SrSeO$_{4}$ (#88); r²SCAN+rVV10; volume of the conventional unit cell 328.6 Å³; number of formula units Z 4
copper zinc tin sulfide Cu$_{2}$ZnSnS$_{4}$ (#121); LDA; volume of the conventional unit cell 306.6 Å³; number of formula units Z 2; volume per atom 19.16 Å³
C15 LaCo$_{2}$; r2SCAN; volume of the conventional unit cell (Z = 8) 394.4 Å³; volume per atom 16.43 Å³
tantalum antimonide Ta$_{5}$Sb (#65); SevenNet-l3i5 (machine-learned potential) (remark: doubtful: it relaxed to a cell whose proportions differ from the given one's by over 8%); volume of the conventional unit cell 224.3 Å³; number of atoms in the cell 12
ordered Cs$_{1.5}$Rb$_{0.5}$S (#115); SCAN+rVV10; volume of the conventional unit cell 256.8 Å³; number of atoms in the cell 6
NiAs-type BeTe (#194); PET-OMAD-S (machine-learned potential); volume of the conventional unit cell (Z = 2) 74.92 Å³
intermetallic Li$_{3}$MgZn$_{6}$Al$_{2}$ (#160); HSE06; volume of the conventional unit cell (hexagonal axes) 595.6 Å³; number of atoms in the cell 36
titanium hydride TiH (#129); r2SCAN; volume of the conventional unit cell 39.64 Å³; number of formula units Z 2; volume per atom 9.910 Å³
Pd3ErGe2 (C2/m); r2SCAN; volume of the conventional unit cell 622.8 Å³; number of atoms in the cell 36; volume per atom 17.30 Å³
Sb$_{2}$O$_{3}$ (#164); PBEsol; volume of the conventional unit cell 69.68 Å³; number of formula units Z 1
CaThIBr5 (P1); PET-MAD-S 1.6+D3(BJ) (machine-learned potential); volume of the conventional unit cell (Z = 1) 298.3 Å³
Ca$_{2}$Sn$_{2}$SiP (#99); mBEEF; volume of the conventional unit cell 161.2 Å³; number of formula units Z 1
NaCu3S2 (Cmme); HSE06; volume of the conventional unit cell 400.1 Å³; number of formula units Z 4
intermetallic La$_{3}$Zn$_{2}$Ga (#123); r2SCAN; volume of the conventional unit cell (Z = 1) 159.7 Å³
AgRh(SO$_{4}$)$_{2}$ (#12); r²SCAN+rVV10; volume of the conventional unit cell 289.2 Å³; number of atoms in the cell 24
PdPS (#198); PET-OMat-S (machine-learned potential); volume of the conventional unit cell (12 atoms) 202.5 Å³
CoRu8 (C2/m); PBEsol; volume of the conventional unit cell (18 atoms) 234.3 Å³
intermetallic AgMgAuSn (#216); PBEsol; volume of the conventional unit cell 302.1 Å³; number of formula units Z 4; volume per atom 18.88 Å³
lanthanum yttrium copper germanide LaYCu$_{2}$Ge$_{2}$ (#164); r²SCAN+D3(BJ)+SOC; volume of the conventional unit cell 120.7 Å³; number of formula units Z 1; volume per atom 20.11 Å³
barium indium lead phosphide Ba$_{2}$InPbP (#11); r2SCAN; volume of the conventional unit cell 379.4 Å³; number of atoms in the cell 10; volume per atom 37.94 Å³
SnTe5 (P2/m); PBEsol; volume of the conventional unit cell 186.9 Å³; number of atoms in the cell 6
intermetallic NiZn$_{3}$ (#221); r2SCAN; volume of the conventional unit cell (4 atoms) 50.24 Å³
KV$_{2}$S$_{2}$O (#123); MACE-MPA-0 (machine-learned potential); volume of the conventional unit cell (Z = 1) 113.7 Å³
Hg5Se4Te (I-4m2); Stillinger-Weber (force field); volume of the conventional unit cell 584.0 Å³; number of formula units Z 2
magnesium tantalum sulfide MgTa$_{3}$S$_{6}$ (#182); r2SCAN; volume of the conventional unit cell (Z = 2) 375.0 Å³
manganese indium oxide Mn$_{3}$In$_{5}$O$_{12}$ (#187); r2SCAN; volume of the conventional unit cell (20 atoms) 240.8 Å³
intermetallic CoCu$_{3}$Al$_{6}$ (#156); r2SCAN; volume of the conventional unit cell 141.8 Å³; number of formula units Z 1
molybdenum rhenium telluride MoReTe$_{4}$ (#8); PBE+D3(BJ); volume of the conventional unit cell 293.4 Å³; number of formula units Z 2
silver iodide Ag$_{2}$I$_{3}$ (#167); GFN1-xTB (tight binding); volume of the conventional unit cell (hexagonal axes) 970.4 Å³; number of formula units Z 6
Li$_{2}$H$_{4}$TeO$_{6}$ (#1); r²SCAN+rVV10; volume of the conventional unit cell (13 atoms) 106.9 Å³
RhCo4 (R-3m); PBEsol; volume of the conventional unit cell (hexagonal axes, 15 atoms) 169.1 Å³
intermetallic Ca$_{2}$Pd$_{2}$In (#15); LDA; volume of the conventional unit cell (Z = 4) 428.2 Å³